DFT results

Compound & Symmetry & Functional & Remark & E − E(R-3) [meV/atom] \\
\hline
HgMoF6 & Fm-3m, cubic & HSE06 & doubtful: it includes the strain energy of another functional's geometry & -11.89 \\